Simulation summary

formula & symmetry & functional & conventional cell volume [Å³] & number of atoms in the cell \\
\hline
Al$_{5}$GaN$_{6}$ & Cm & PBE & 259.6 & 24 \\
C$_{4}$H$_{4}$I$_{2}$HgN$_{2}$ & C2/c & r²SCAN+D3(BJ) & 872.7 & 52 \\